Simulation summary

Task: estimate the r²SCAN result for the (110) surface of YZr2N3 (space group I4/mmm).
Answer: γ_surf 1.34 J/m^2

Q: What does r²SCAN give for tetragonal TiCu3S4 (space group #121)?
A: The local magnetic moment on S is 0.07 Bohr magnetons.

Q: What does r2SCAN+U give for monoclinic FeCaF5 (space group #15)?
A: The average Bader volume per Ca atom is 11.8 Å^3, the average Bader volume per Fe atom is 7.2 Å^3 and the average Bader volume per F atom is 16.3 Å^3.

Q: What does PBEsol+DMFT give for orthorhombic AlMn3Ti2 (space group #65)?
A: The highest long-lived on-site d-electron moment in the paramagnetic (PM) phase is 1.587 Bohr magnetons, the maximum instantaneous local moment of a d shell is 2.494 Bohr magnetons and the QP mass enhancement is 2.774.

Q: What does r2SCAN+U give for monoclinic V4TiMnO12 (space group #5)?
A: The elastic constant C44 is 40.8 GPa, the elastic constant C55 is 30.3 GPa, the elastic constant C66 is 48.9 GPa, the elastic constant C15 is -2.7 GPa, the elastic constant C25 is -18.3 GPa and the elastic constant C35 is -15.1 GPa.

Task: estimate the HSE06+D3 result for monoclinic indium sulfide (space group #9).
Answer: net magnetization 0.00 Bohr magnetons per atom

Task: estimate the r²SCAN result for cubic Cr4NiLiSe8 (space group #216).
Answer: net magnetization 0.66 Bohr magnetons per atom

Q: What does r²SCAN give for orthorhombic Sn3Au3Sr (space group #59)?
A: The L* (CIELAB colour) is 84, the a* is 2, the colour coordinate b* is -2 and the chroma (C*ab) is 3.